trigonal LuNbO6Ti (P3, No. 143) | DFT-r2SCAN | unit-cell volume 108.9 Å³ | number of atoms in the cell 9
trigonal AgCu8Sc3 (P3m1, No. 156) | DFT-r2SCAN | unit cell volume (Z = 1) 171.8 Å³
orthorhombic Ag2CsF3 (Immm, No. 71) | MS1 | cell volume V 239.1 Å³ | number of atoms in the cell 12
orthorhombic At4BeIn2 (Fddd, No. 70) | r2SCAN+rVV10 | conventional cell volume (56 atoms) 2384 Å³
MgCoSnO4 (Imma) | r2SCAN+U | unit-cell volume 326.8 Å³ | number of formula units Z 4
orthorhombic Cr3Ti (Immm, No. 71) | DFT-PBEsol | cell volume (8 atoms) 97.22 Å³
tetragonal MgPbSe2 (I-42d, No. 122) | DFT (LDA) | unit-cell volume 498.6 Å³ | number of formula units Z 4
rhombohedral GeSSeSn (R-3m, No. 166) | DFT-PBEsol | unit cell volume (hexagonal axes) 541.0 Å³ | number of formula units Z 6